Computed values

| formula | space group | method | remark | result |
|---|---|---|---|---|
| Ti-Pd compound TiPd | P4/mmm, #123 | r2SCAN meta-GGA | - | unit cell volume (2 atoms) 30.60 Å³; volume per atom 15.30 Å³ |
| tantalum telluride TaTe$_{2}$ | P6$_{3}$/mmc, #194 | DFT-LDA | - | conventional cell volume (6 atoms) 151.0 Å³ |
| La6RhSn2 | P-62m | PET-OMat-S (machine-learned potential) | doubtful: it relaxed to a cell whose proportions differ from the given one's by over 8% | volume of the unit cell 283.3 Å³; number of formula units Z 1 |
| Ca3MgO | Pm-3m | DFT-LDA | - | volume of the unit cell 113.0 Å³; number of atoms in the cell 5; volume per atom 22.61 Å³ |
| BaCa$_{2}$MgSn$_{2}$O$_{8}$ | P$\bar{3}$, #147 | rigid-ion Morse (force field) | - | volume of the conventional unit cell 207.8 Å³; number of atoms in the cell 14; volume per atom 14.84 Å³ |
| Ca-Cu-Al compound Ca$_{4}$Cu$_{3}$Al | Pmm2, #25 | r2SCAN meta-GGA | - | volume of the conventional unit cell 199.0 Å³; number of formula units Z 1; volume per atom 24.87 Å³ |
| Pb2SnIF5 | Cm | optB86b-vdW | - | unit cell volume (Z = 2) 354.6 Å³ |
| titanium palladium copper oxide Ti$_{3}$Pd$_{2}$CuO | Fd$\bar{3}$m, #227 | r2SCAN meta-GGA | - | conventional cell volume (Z = 16) 1494 Å³; volume per atom 13.34 Å³ |